Simulation summary

compound & space group & theory & conventional cell volume [Å³] & number of formula units Z \\
\hline
PdV$_2$Te$_6$ & C2/m & r2SCAN+rVV10 & 467.3 & 2 \\